Calculated properties

ordered Ba0.5Sr0.5Cu (space group P63mc) by r2SCAN+rVV10 (remark: metallic, and in good metals electrons carry most of the heat) → bulk-to-shear modulus ratio 2.42, longitudinal speed of sound 2.80 km/s, transverse speed of sound 1.45 km/s, Debye sound velocity v_D 1.62 km/s, Debye temperature θ_D 151 K, minimum phonon thermal conductivity 0.31 W/(m·K)
PdGeSe4 (space group P2/m) by r2SCAN+rVV10 → bulk-to-shear modulus ratio 1.67, longitudinal speed of sound 3.27 km/s, transverse speed of sound 1.89 km/s, Debye sound velocity v_D 2.10 km/s, Debye temperature θ_D 221 K, minimum phonon thermal conductivity 0.49 W/(m·K)